DFT results

formula  theory  computed VBM–CBM gap [eV]
antiperovskite SnSc3C  r2SCAN meta-GGA  0.0